compound & symmetry & functional & result \\
\hline
LaCuO3 & Pbcm & r2SCAN+U & unit cell volume 278.4 Å³; number of atoms in the cell 20 \\
MgCuInTe$_{3}$ & #8 & DFT-HSE06 & cell volume (12 atoms) 380.3 Å³ \\
Ag$_{3}$NO$_{4}$ & #218 & DFT-PBEsol & conventional cell volume 194.7 Å³; number of atoms in the cell 16 \\
Au$_{2}$CuSn & #225 & DFT-r2SCAN & unit-cell volume (Z = 4) 283.8 Å³ \\
marcasite-type CuSe$_{2}$ & - & DFT-PBE & volume of the unit cell (Z = 2) 119.9 Å³ \\
Mg$_{2}$NF & #141 & MS-B86bl & cell volume 180.6 Å³; number of formula units Z 4 \\
V$_{3}$Fe & #223 & PET-OMat-S (machine-learned potential) & unit-cell volume (Z = 2) 100.2 Å³ \\
TiSSe & P3m1 & optB88-vdW & cell volume V 62.98 Å³; number of atoms in the cell 3; volume per atom 20.99 Å³ \\
LiBa$_{2}$GeH & #11 & r2SCAN+rVV10 & conventional cell volume 257.2 Å³; number of atoms in the cell 10 \\
Mg$_{3}$Zn$_{2}$Sn & #123 & PET-MAD-S 1.6 (machine-learned potential) & cell volume (6 atoms) 116.5 Å³ \\
Sc$_{3}$BTl & #221 & MS2 & unit cell volume (5 atoms) 102.5 Å³ \\
Ag5Li & Pmmm & MACE-MPA-0 (machine-learned potential) & cell volume (Z = 1) 105.8 Å³ \\
cubic perovskite BaThO$_{3}$ & - & DFT-r2SCAN & cell volume V 95.75 Å³; number of formula units Z 1 \\
MnCoPt$_{3}$Fe$_{3}$ & #115 & DFT-PBE & volume of the unit cell (8 atoms) 109.1 Å³ \\
Mo$_{2}$Mn$_{2}$VCo & #12 & WC & unit cell volume (Z = 2) 148.0 Å³; volume per atom 12.33 Å³ \\
ZrZnCuIn & #216 & DFT-HSE06 & conventional cell volume 276.2 Å³; number of formula units Z 4 \\